{"formula": "CsF6Os", "sg": "R-3m", "xc": "HSE06", "cell volume V (hexagonal axes) [Å³]": 476.0, "number of formula units Z": 3}
{"formula": "BiF6RbTl2", "sg": "P21/c", "xc": "r2SCAN", "unit cell volume [Å³]": 427.2, "number of formula units Z": 2}
{"formula": "WC-type CTa", "sg": "P-6m2", "xc": "PET-OMat-S (machine-learned potential)", "unit cell volume [Å³]": 23.23, "number of formula units Z": 1}
{"formula": "SrNiMnO4", "sg": "P21/m", "xc": "r2SCAN", "unit cell volume [Å³]": 171.2, "number of atoms in the cell": 14}
{"formula": "Au3Li2Zn2", "sg": "I213", "xc": "PBE", "volume of the conventional unit cell [Å³]": 484.1, "number of formula units Z": 4}
{"formula": "Ge2NiO5", "sg": "P-1", "xc": "r²SCAN+U", "unit cell volume [Å³]": 336.6, "number of atoms in the cell": 32}
{"formula": "OsPt7Ru8Sc15W", "sg": "R3m", "xc": "r2SCAN", "unit cell volume (hexagonal axes) [Å³]": 1602, "number of formula units Z": 3}
{"formula": "CsCl-type ClH4N", "sg": "P-43m", "xc": "revPBE", "conventional cell volume [Å³]": 63.24, "number of formula units Z": 1, "volume per atom [Å³]": 10.54}
{"formula": "AsF6K", "sg": "C2/m", "xc": "SevenNet-0 (machine-learned potential)", "cell volume V (16 atoms) [Å³]": 264.1, "volume per atom [Å³]": 16.50}
{"formula": "HfTi3Mo2Pt2", "sg": "I4mm", "xc": "r2SCAN", "cell volume V [Å³]": 259.8, "number of formula units Z": 2}
{"formula": "HgMg3Te4", "sg": "P-43m", "xc": "mBEEF", "unit cell volume [Å³]": 271.7, "number of formula units Z": 1}
{"formula": "Rb2GaAs2", "sg": "P21/c", "xc": "r²SCAN+rVV10", "conventional cell volume (Z = 8) [Å³]": 1345, "volume per atom [Å³]": 33.63}